Computed values

At the r2SCAN+U level, BaMn<sub>3</sub>Ti<sub>18</sub>O<sub>38</sub> (barium manganese titanium oxide) (space group P-1) shows an energy above hull of 0.0 meV/atom and a density of 4.46 g/cm³.